DFT results

- ZrTi2GeSi5 in Cmcm, (010) surface: r²SCAN (remark: on (010), next to Ge and Zr) r2SCAN activation energy for H2 dissociation from the gas phase 0.86 eV, transition-state (TS) energy for H2 splitting at the r2SCAN level 0.86 eV